Simulation summary

| Crystal | Symmetry | Method | Result |
|---|---|---|---|
| hexagonal Al1 N1 V2 | P6₃/mmc | DFT (r2SCAN) | mean Bader basin volume (V) 10.7 Å³; mean Bader basin volume (Al) 15.7 Å³; mean Bader basin volume (N) 9.5 Å³ |
| Ba3P3N7 | P2/c | DFT (r2SCAN) | mean Bader basin volume (Ba) 24.4 Å³; mean Bader basin volume (P) 3.5 Å³; mean Bader basin volume (N) 16.0 Å³ |
| orthorhombic La10 Ni1 Sb5 | Pmc2₁ | r²SCAN+rVV10 | mean Bader basin volume (La) 27.1 Å³; mean Bader basin volume (Ni) 28.2 Å³; mean Bader basin volume (Sb) 41.3 Å³ |
| tetragonal Be2 Ge1 O7 Pr2 | P4̄2₁m | DFT (r2SCAN) | mean Bader basin volume (Pr) 16.8 Å³; mean Bader basin volume (Be) 1.4 Å³; mean Bader basin volume (Ge) 7.4 Å³; mean Bader basin volume (O) 14.2 Å³ |
| orthorhombic B6 Cr2 Eu1 | Immm | DFT (r2SCAN) | mean Bader basin volume (Eu) 15.5 Å³; mean Bader basin volume (Cr) 8.7 Å³; mean Bader basin volume (B) 8.5 Å³ |
| monoclinic vanadium tetraphosphide | C2/c | DFT (r2SCAN) | mean Bader basin volume (V) 10.2 Å³; mean Bader basin volume (P) 17.8 Å³ |
| hexagonal Au1 Ge1 Sc1 | P6₃mc | DFT (r2SCAN) | mean Bader basin volume (Sc) 11.3 Å³; mean Bader basin volume (Au) 25.1 Å³; mean Bader basin volume (Ge) 19.5 Å³ |
| Sc8GeP3Se4 | R-3m | DFT (r2SCAN) | mean Bader basin volume (Sc) 11.1 Å³; mean Bader basin volume (Ge) 29.2 Å³; mean Bader basin volume (P) 27.8 Å³; mean Bader basin volume (Se) 29.3 Å³ |
| Sr3Ga3N5 | P-1 | DFT (r2SCAN) | mean Bader basin volume (Sr) 17.7 Å³; mean Bader basin volume (Ga) 10.1 Å³; mean Bader basin volume (N) 17.0 Å³ |
| Y7Rh2Pd2 | Imm2 | DFT (r2SCAN) | mean Bader basin volume (Y) 18.9 Å³; mean Bader basin volume (Rh) 36.9 Å³; mean Bader basin volume (Pd) 34.7 Å³ |
| orthorhombic Co1 Nb4 Pt3 | Pmm2 | DFT (r2SCAN) | mean Bader basin volume (Nb) 13.6 Å³; mean Bader basin volume (Co) 14.4 Å³; mean Bader basin volume (Pt) 19.4 Å³ |
| cubic Fe4 Pt1 W1 | F4̄3m | DFT (r2SCAN) | mean Bader basin volume (W) 15.4 Å³; mean Bader basin volume (Fe) 10.5 Å³; mean Bader basin volume (Pt) 18.5 Å³ |
| B1 strontium sulphide | - | r²SCAN+rVV10 | mean Bader basin volume (Sr) 18.8 Å³; mean Bader basin volume (S) 35.6 Å³ |
| triclinic C₂₀H₄₄N₄NiO₄P₂S₄ | P1̄ | r²SCAN+rVV10 | mean Bader basin volume (S) 32.0 Å³ |
| triclinic Ca1 Fe1 O8 P2 Sr1 | P1̄ | r²SCAN+U | mean Bader basin volume (Sr) 17.3 Å³; mean Bader basin volume (Ca) 11.7 Å³; mean Bader basin volume (Fe) 10.2 Å³; mean Bader basin volume (P) 2.8 Å³; mean Bader basin volume (O) 15.0 Å³ |
| Sr2InSn2 | P4/mnc | DFT (r2SCAN) | mean Bader basin volume (Sr) 21.7 Å³; mean Bader basin volume (In) 36.5 Å³; mean Bader basin volume (Sn) 40.7 Å³ |
| Ag3Ni3PtO8 | C2/m | r²SCAN+U | mean Bader basin volume (Ag) 20.6 Å³; mean Bader basin volume (Ni) 7.9 Å³; mean Bader basin volume (Pt) 11.9 Å³; mean Bader basin volume (O) 11.4 Å³ |
| tetragonal Ag1 Al5 Fe4 | P4/mmm | DFT (r2SCAN) | mean Bader basin volume (Fe) 18.3 Å³; mean Bader basin volume (Ag) 20.5 Å³; mean Bader basin volume (Al) 7.3 Å³ |
| C10H8F2O2 | P-1 | r²SCAN+rVV10 | mean Bader basin volume (C) 8.0 Å³; mean Bader basin volume (H) 5.9 Å³; mean Bader basin volume (O) 15.7 Å³; mean Bader basin volume (F) 15.6 Å³ |
| tetragonal Ag1 Ir1 Mg2 | P4/mmm | DFT (r2SCAN) | mean Bader basin volume (Mg) 5.3 Å³; mean Bader basin volume (Ir) 29.8 Å³; mean Bader basin volume (Ag) 23.4 Å³ |
| monoclinic C₄H₁₀N₄S₂ | P2₁/c | r²SCAN+rVV10 | mean Bader basin volume (C) 9.7 Å³; mean Bader basin volume (H) 4.2 Å³; mean Bader basin volume (N) 17.3 Å³; mean Bader basin volume (S) 30.0 Å³ |
| La3Mg7Rh4 | C2/m | DFT (r2SCAN) | mean Bader basin volume (La) 24.2 Å³; mean Bader basin volume (Mg) 9.0 Å³; mean Bader basin volume (Rh) 42.0 Å³ |
| rhombohedral Al8 Nb1 Sc3 | R3m | DFT (r2SCAN) | mean Bader basin volume (Sc) 12.4 Å³; mean Bader basin volume (Nb) 21.1 Å³; mean Bader basin volume (Al) 18.7 Å³ |
| PrHg | Pm-3m | DFT (r2SCAN) | mean Bader basin volume (Pr) 23.9 Å³; mean Bader basin volume (Hg) 32.8 Å³ |
| cubic Al2 C1 Ir1 Ta3 | Fd3̄m | DFT (r2SCAN) | mean Bader basin volume (Ta) 14.5 Å³; mean Bader basin volume (Ir) 30.3 Å³; mean Bader basin volume (Al) 7.2 Å³; mean Bader basin volume (C) 11.4 Å³ |
| orthorhombic Cs1 Eu2 I6 K1 | Amm2 | r²SCAN+rVV10 | mean Bader basin volume (Cs) 43.5 Å³; mean Bader basin volume (K) 25.8 Å³; mean Bader basin volume (Eu) 21.8 Å³; mean Bader basin volume (I) 57.0 Å³ |
| tetragonal Ag3 La4 Ru1 | P4/mmm | DFT (r2SCAN) | mean Bader basin volume (La) 23.8 Å³; mean Bader basin volume (Ru) 26.9 Å³; mean Bader basin volume (Ag) 29.4 Å³ |
| rhombohedral B2 Ni1 O6 Pd1 | R3̄ | r²SCAN+U | mean Bader basin volume (Ni) 8.6 Å³; mean Bader basin volume (Pd) 10.7 Å³; mean Bader basin volume (B) 1.5 Å³; mean Bader basin volume (O) 11.3 Å³ |
| C10H10CdI2N10 | P-1 | r²SCAN+rVV10 | mean Bader basin volume (Cd) 21.1 Å³; mean Bader basin volume (C) 8.5 Å³; mean Bader basin volume (N) 14.4 Å³; mean Bader basin volume (H) 5.3 Å³; mean Bader basin volume (I) 55.4 Å³ |
| monoclinic Co2 Cs1 O18 P6 | C2/m | r²SCAN+U | mean Bader basin volume (Cs) 40.7 Å³; mean Bader basin volume (Co) 8.2 Å³; mean Bader basin volume (P) 2.9 Å³; mean Bader basin volume (O) 16.4 Å³ |
| hexagonal Ge1 Ni3 Si2 Ti3 | P6̄2m | DFT (r2SCAN) | mean Bader basin volume (Ti) 9.9 Å³; mean Bader basin volume (Ni) 13.5 Å³; mean Bader basin volume (Ge) 16.1 Å³; mean Bader basin volume (Si) 16.4 Å³ |
| monoclinic Ag2 F6 Pd1 Zn1 | P2₁/c | DFT (r2SCAN) | mean Bader basin volume (Ag) 18.3 Å³; mean Bader basin volume (Zn) 8.4 Å³; mean Bader basin volume (Pd) 15.6 Å³; mean Bader basin volume (F) 12.2 Å³ |